Simulation summary

We ran r²SCAN on NiCdGa (space group #38) and found that its D_calc is 7.866 g/cm3, its average nearest-neighbor distance is 2.522 Å, its unit cell dimension a is 4.257 Å, its lattice parameter b is 5.542 Å, its lattice constant c is 8.620 Å and its mean distance between the cadmium site and the 10 closest atoms is 2.811 Å. We ran GGA-PBEsol on ordered Cs0.5K0.5BeBr3 (space group #8) and found that its me* is 0.36 m_0. When NdZnPO (space group #166) is calculated with r²SCAN, the lattice thermal conductivity κa at 300 K from r2SCAN BTE calculations is 11.20 W m-1 K-1, the r2SCAN lattice thermal conductivity κL in the b direction at 300 K from the phonon Boltzmann equation is 11.20 W m-1 K-1, the c-axis κ_lat at 300 K from first-principles Boltzmann transport (r²SCAN) is 6.23 W m-1 K-1, the mean free path above which phonons carry half of the heat at 300 K (Boltzmann transport, r²SCAN) is 88.2 nm, the isotopically pure average lattice thermal conductivity at 300 K (r2SCAN, BTE) is 9.84 W m-1 K-1 and the four-phonon (4ph) share of scattering among the phonons responsible for heat transport at 300 K from the Peierls–Boltzmann equation in r2SCAN is 6.6 %. When holes in Cs3TbF6 (space group Fm-3m) is calculated with HSE, the (S²σ/τ)_max at T = 300 K is 120 ×10¹⁰ W/(m K² s), the (S²σ/τ)_max at T = 600 K is 150 ×10¹⁰ W/(m K² s) and the (S²σ/τ)_max at T = 900 K is 150 ×10¹⁰ W/(m K² s). When Na2Tl3AgBr6 (space group #12) is calculated with r2SCAN+rVV10, the energy above the hull (EAH) is 37 meV atom⁻¹, the crystal binding energy relative to isolated atoms is 2.90 eV atom⁻¹, the D_calc is 5.78 g/cm3 and the formation enthalpy with spin-orbit coupling is -1.076 eV atom⁻¹. We ran GGA-PBEsol on ordered Mg0.5Cd0.25Zn0.25Se0.75S0.25 (space group #8) and found that its ε(0) is 9. We ran GGA-PBEsol on a neutral Mg vacancy (VMg) in Ba3CaMg (space group #63) (pure-element reservoirs, 30-atom supercell) and found that its formation energy E_f is 0.9 eV. We ran r2SCAN+SOC on conduction-band electrons in CaSn2O3 (space group #62) and found that its Seebeck coefficient at 600 K and a carrier concentration of 1e+18 cm⁻³ is -518 μV/K, its Seebeck coefficient at 600 K and a carrier concentration of 1e+19 cm⁻³ is -321 μV/K, its Seebeck coefficient at 600 K and a carrier concentration of 1e+20 cm⁻³ is -139 μV/K and its Seebeck coefficient at 600 K and a carrier concentration of 1e+21 cm⁻³ is -40 μV/K. When TiTeSe2O8 (space group Aem2) is calculated with r2SCAN+rVV10, the cell volume per atom is 12 A^3/atom. We ran r²SCAN on alpha-Bi(SeO3)Cl (at a temperature of 300 K) and found that its median free path ℓ of the phonons that carry heat is 17 nm, its thermal-conductivity-weighted median phonon group velocity is 1.5 km s⁻¹ and its median relaxation time of heat-carrying phonons is 10 ps. When C16H22O14P4Pr2 (space group #2) is calculated with r2SCAN+rVV10 (remark: 4f levels left out), the energy above the hull (EAH) is 95 meV atom⁻¹ and the D_calc is 2.44 g/cm3. We ran r2SCAN+SOC on conduction-band electrons in CaAgGaF6 (space group #163) and found that its Seebeck coefficient at 300 K and a carrier concentration of 1e+18 cm⁻³ is -417 μV/K, its Seebeck coefficient at 300 K and a carrier concentration of 1e+19 cm⁻³ is -224 μV/K and its Seebeck coefficient at 300 K and a carrier concentration of 1e+20 cm⁻³ is -71 μV/K. We ran r²SCAN on the Ag–Au exchange defect in Ba6Ag3Au (space group #11) (charge: 0) and found that its site-exchange energy for two neighboring atoms is -0.07 eV. When ZrS3 (001) covered by CoAl (100) is calculated with r2SCAN+rVV10 (remark: this method failed a lab check: work of separation), the work of separation per unit area is 2.92 J m-2. When lutetium(III) telluride (space group #70) is calculated with r2SCAN+rVV10 shifted to the HSE06 gap, the computed absorption threshold measured from the band-gap energy is 1.02 eV, the absorption threshold for vertical transitions at α = 10 μm⁻¹ is 2.47 eV, the absorption coefficient at 589 nm from direct transitions is 0.96 per μm and the η_max of an ideal 0.5 μm thick solar cell (direct transitions only) is 10.1 %. When LuMoO4(-111) (space group #2) is calculated with r²SCAN, the surface ionization potential (IP) is 5.4 eV.